cubic Fe2Ba3O5Br2 in I2_13, no. 199 by r2SCAN meta-GGA => Neel temperature 597 K, mean field temperature 1150 K, Curie Weiss temperature -1120 K, magnon bandwidth 128 meV, fastest magnon speed 40 km/s
C13H9MnNO5 in Imma by r2SCAN+rVV10 => Neel temperature 10 K, mean field temperature 35 K, Curie Weiss temperature -35 K, magnon bandwidth 3.6 meV, fastest magnon speed 1.9 km/s, slowest magnon speed 0.55 km/s